Compound  Symmetry  Functional  Remark  Result
LiBaCa  No. 194  DFT-r2SCAN  -  unit cell volume (Z = 2) 262.1 Å³; volume per atom 43.69 Å³
beta-LiAg  No. 221  DFT-PBEsol  -  conventional cell volume 30.06 Å³; number of atoms in the cell 2
LiNbS<sub>2</sub>  No. 187  DFT-PBEsol  -  cell volume 63.23 Å³; number of formula units Z 1; volume per atom 15.81 Å³
LiMgHgSb  F-43m  WC  -  unit cell volume 333.9 Å³; number of formula units Z 4
Cd2NF  I41/amd  PET-MAD-S 1.6 (machine-learned potential)  -  cell volume (16 atoms) 233.6 Å³
Ag<sub>2</sub>ZnSiSe<sub>2</sub>S<sub>2</sub>  No. 5  r2SCANh  -  unit-cell volume 357.6 Å³; number of formula units Z 2
Nb3Mo2Ru5  P4/mmm  DFT-PBEsol  -  conventional cell volume (Z = 1) 150.3 Å³
NiSi  No. 59  MACE-MPA-0 (machine-learned potential)  doubtful: it relaxed to a cell whose proportions differ from the given one's by over 8%  unit cell volume 46.13 Å³; number of atoms in the cell 4
Cs<sub>3</sub>BiTe<sub>3</sub>  No. 62  r2SCAN+rVV10  -  cell volume V 1466 Å³; number of atoms in the cell 28; volume per atom 52.36 Å³
Sc<sub>5</sub>PSe<sub>4</sub>  No. 87  DFT-PBEsol  -  volume of the unit cell 387.5 Å³; number of atoms in the cell 20; volume per atom 19.38 Å³
CaZn3O4  Pm  MACE-MPA-0 (machine-learned potential)  -  unit cell volume 109.3 Å³; number of formula units Z 1
MoRuNiSi3  R3m  DFT-PBEsol  -  conventional cell volume (hexagonal axes, 18 atoms) 260.9 Å³
InAl<sub>2</sub>N<sub>3</sub>  No. 44  GAM  -  volume of the conventional unit cell 147.2 Å³; number of atoms in the cell 12; volume per atom 12.27 Å³
La<sub>2</sub>AuAl<sub>6</sub>Ge<sub>4</sub>  No. 166  DFT-r2SCAN  -  volume of the conventional unit cell (hexagonal axes, 39 atoms) 836.2 Å³; volume per atom 21.44 Å³
NiAu<sub>2</sub>Sn<sub>4</sub>  No. 12  DFT-r2SCAN  -  conventional cell volume 305.5 Å³; number of formula units Z 2; volume per atom 21.82 Å³
MnNi<sub>7</sub>  No. 225  DFT-r2SCAN  -  unit-cell volume 346.6 Å³; number of atoms in the cell 32
LaAlF<sub>6</sub>  No. 225  PET-MAD-S 1.6 (machine-learned potential)  -  unit cell volume 571.6 Å³; number of formula units Z 4
Ag5Al3  R3m  SevenNet-0 (machine-learned potential)  -  volume of the conventional unit cell (hexagonal axes) 414.5 Å³; number of atoms in the cell 24; volume per atom 17.27 Å³
LuScCl<sub>4</sub>Br<sub>2</sub>  No. 5  optB88-vdW  -  unit cell volume 439.3 Å³; number of formula units Z 2
Ta4NbMoC2N4  P3m1  DFT-PBE  -  volume of the conventional unit cell 131.7 Å³; number of atoms in the cell 12
Sc<sub>3</sub>Os<sub>2</sub>IrGe<sub>2</sub>B  No. 38  DFT-r2SCAN  -  conventional cell volume (18 atoms) 267.7 Å³; volume per atom 14.87 Å³
ZrSi2-type LuGe<sub>2</sub>  -  r2SCAN+rVV10  -  conventional cell volume 235.6 Å³; number of atoms in the cell 12
K<sub>2</sub>CePuO<sub>4</sub>  No. 10  r2SCAN+U  -  unit-cell volume 141.9 Å³; number of atoms in the cell 8
CdSn<sub>4</sub>Se<sub>5</sub>  No. 87  vdW-DF3-opt1  -  unit-cell volume 520.9 Å³; number of formula units Z 2